V₀.₂₅Fe₁.₇₅O₃ (space group R3̄c, rhombohedral), substitutionally disordered alloy by r²SCAN+U -> formation enthalpy -1.8 eV/atom